Task: estimate the r2SCAN+U result for rhombohedral YCu$_3$InTc$_3$O$_{12}$ (R-3).
Answer: μ₀M (noncollinearity allowed) 0.20 T and stabilisation of the most favourable collinear or non-collinear magnetic structure with respect to FM 157 meV per magnetic atom